r²SCAN+rVV10 gives Mn2TeSe3 (Pm) a volume magnetization μ0M of 0.53 T and a P(EF) of 72 %.

r²SCAN+D3(BJ) predicts that Ge3Ga3Sb3SeS2 (P31m) (+2% uniaxial strain along [11-20], other dimensions held) has a strain energy Es of 3.082 meV/atom and a stress along the uniaxial loading direction (positive for tension) of 1.843 GPa.

r²SCAN predicts that orthorhombic Sc4AsP3 (Cmmm) has an EPC constant λ of 0.11, a Σλ_ν/λ for the three lowest phonon branches (ν = 1–3) of 10 %, a critical temperature for superconductivity of 0.00 K, an anisotropic Tc of 0.00 K, a Sommerfeld constant γ including the electron-phonon factor (1 + λ) of 2.2 mJ/(K² mol of formula units) and a spin-summed Fermi-level DOS of 0.10 per eV per atom.

r²SCAN predicts that tetragonal AlPt2MgCd (I-4m2) has a lowest ω_opt(Γ) (< 0 if imaginary) of 70.68 cm-1.